{"compound": "PbCdOCl₂", "space_group": "P2₁/c, #14", "method": "DFT (r2SCAN)", "formation energy [eV/atom]": -1.4}
{"compound": "Sr₂Pd₃GaAl₄", "space_group": "P-4m2, #115", "method": "DFT (r2SCAN)", "permittivity at 633 nm (ε1)": -14, "permittivity at 633 nm (ε2)": 18}
{"compound": "AsSeI", "space_group": "P2₁/c, #14", "system": "p-type carriers", "method": "HSE06 + SOC", "highest power factor over relaxation time (300 K) [×10¹⁰ W/(m K² s)]": 12, "highest power factor over relaxation time (600 K) [×10¹⁰ W/(m K² s)]": 19, "highest power factor over relaxation time (900 K) [×10¹⁰ W/(m K² s)]": 27}
{"compound": "KPbPdF6", "space_group": "Imma", "method": "DFT (r2SCAN)", "volume [Å³/atom]": 17}
{"compound": "Ba₄Mg₃Ga₂", "space_group": "C2/m, #12", "method": "DFT (r2SCAN)", "computed band gap [eV]": 0.0}
{"compound": "ScP₃O₉", "space_group": "Cc, #9", "system": "electrons as charge carriers", "method": "r2SCAN + SOC", "remark": "The electrons are so heavy that they may hop rather than move in bands, which the calculation assumes", "highest power factor over relaxation time (300 K) [×10¹⁰ W/(m K² s)]": 4.6, "highest power factor over relaxation time (600 K) [×10¹⁰ W/(m K² s)]": 4.2, "highest power factor over relaxation time (900 K) [×10¹⁰ W/(m K² s)]": 3.5}
{"compound": "Ca₃Ag₂Au", "space_group": "P4/mmm, #123", "method": "DFT (r2SCAN)", "unscreened plasma energy of free electrons [eV]": 6.14, "lowest plasmon [eV]": 10.33, "plasmonic quality −ε1/ε2 at 633 nm": 0.98, "sunlight absorbed by an opaque piece [%]": 29, "daylight through a 10 nm film [%]": 51, "width of hyperbolic range [eV]": 0.00}
{"compound": "Mg₃PdCu₂", "space_group": "P4/mmm, #123", "method": "DFT (r2SCAN)", "resistivity times mean free path along worst axis [×10⁻¹⁶ Ω m²]": 10.5}
{"compound": "YCu₅(0001) (P6/mmm) on a Cu(111) (Fm-3m) substrate", "method": "r2SCAN+rVV10", "work of separation [J/m²]": 3.43, "shortest distance across [Å]": 2.47, "contact potential [eV]": -0.328}
{"compound": "Ba₇Ca₂Mn₅O₂₀", "space_group": "R-3m, #166", "method": "hybrid DFT (HSE06)", "sizes of the largest moments within atomic spheres (Mn) [μB]": 2.59}
{"compound": "ErS₂", "space_group": "P2₁/c, #14", "method": "DFT (r2SCAN)", "electron Frohlich coupling": 0.869, "electron polaron binding [meV]": 27, "electron polaron mass [m_e]": 0.43, "hole Frohlich coupling": 1.12, "hole polaron binding [meV]": 35, "hole polaron mass [m_e]": 0.54}
{"compound": "Sr3PBr3", "space_group": "Pm-3m", "method": "DFT (PBEsol)", "lowest optical phonon at the zone centre (negative if imaginary) [cm⁻¹]": 27.37, "mean electronic relative permittivity": 4.941, "long-wavelength refractive index (mean over directions)": 2.223, "birefringence (extraordinary less ordinary index)": 0.000}
{"compound": "CoNSe", "space_group": "C2/m, #12", "method": "r2SCAN+rVV10", "density [g/cm³]": 4.28}
{"compound": "TaSe₂", "space_group": "R-3m, #166", "method": "HSE06+D3(BJ)", "lowest optical phonon at the zone centre (negative if imaginary) [cm⁻¹]": 154.7}
{"compound": "RbOH·H₂O", "space_group": "Cmc2₁, #36", "method": "DFT (r2SCAN)", "elastic constant (C11) [GPa]": 54.3, "elastic constant (C12) [GPa]": 29.1, "elastic constant (C13) [GPa]": 9.7, "elastic constant (C22) [GPa]": 31.6, "elastic constant (C23) [GPa]": 10.5, "elastic constant (C33) [GPa]": 48.7}
{"compound": "SrCuAgGeS3Se", "space_group": "P1", "system": "at 8 GPa", "method": "DFT (r2SCAN)", "volume [Å³/atom]": 19}
{"compound": "Zr₂Pd₂LiAg", "space_group": "Amm2, #38", "method": "DFT (PBEsol)", "formation energy [eV/atom]": -0.4}
{"compound": "LaMn₂Si", "space_group": "R3m, #160", "method": "DFT (r2SCAN)", "mean Bader charge (La) [e]": 1.39, "mean Bader charge (Mn) [e]": -0.08, "mean Bader charge (Si) [e]": -1.24}
{"compound": "Rb4ThMo4O16", "space_group": "C2/c", "system": "O vacancy, site 8f at 0.18 0.29 0.08", "method": "DD-RSH-CAM", "remark": "further charges may be stable", "transition level above valence band (+2/+1) [eV]": 4.22, "transition level below conduction band (+2/+1) [eV]": 3.03}
{"compound": "Co₄Zn₃Ga₇", "space_group": "P6₃/mmc, #194", "system": "(0001) slab", "method": "r2SCAN+rVV10", "surface energy [J/m2]": 1.3}
{"compound": "YbRu₂Ge₂", "space_group": "I4/mmm, #139", "method": "DFT (r2SCAN)", "states at the Fermi level [per eV per atom]": 1.13}
{"compound": "Cs₂Ag₂ZrSe₄", "space_group": "C222, #21", "system": "C222 order with 100% unlike pairs", "method": "hybrid DFT (HSE06)", "computed band gap [eV]": 2.7}
{"compound": "SrZn₅", "space_group": "P6/mmm, #191", "system": "(10-11) slab, terminated by SrZn₂ over Zn", "method": "DFT (r2SCAN)", "work function [eV]": 3.0}
{"compound": "Rb2ZnAsH", "space_group": "P21/m", "method": "r2SCAN+rVV10", "energy above hull [meV/atom]": 27, "cohesive energy [eV/atom]": 2.20, "density [g/cm³]": 3.74}